DFT results

compound	space group	theory	result
trigonal Os6WNb	P-3m1, #164	DFT (PBEsol)	conventional cell volume (Z = 2) 232.4 Å³; volume per atom 14.52 Å³
hexagonal MoSbBr	P-6m2, #187	DFT (LDA)	conventional cell volume 128.5 Å³; number of atoms in the cell 6
monoclinic Zr3SSe5	Cm, #8	r2SCAN+rVV10	conventional cell volume 454.6 Å³; number of formula units Z 2
rhombohedral Y4N3	R-3m, #166	DFT (r2SCAN)	conventional cell volume (hexagonal axes) 364.8 Å³; number of formula units Z 3
monoclinic Ga7ScN8	Cm, #8	DFT (r2SCAN)	conventional cell volume 375.7 Å³; number of atoms in the cell 32
orthorhombic GaNa2I3	Immm, #71	PET-MAD-S 1.6 (machine-learned potential)	conventional cell volume (12 atoms) 408.7 Å³
tetragonal YLF	I41/a, #88	revPBE	conventional cell volume 307.4 Å³; number of atoms in the cell 24
body-centered cubic silver	-	EAM (force field)	conventional cell volume (2 atoms) 35.34 Å³